Simulation summary

Mo3Ni in Pm-3n; MACE-MPA-0 (machine-learned potential); atomic volume: 14.7 Å³/atom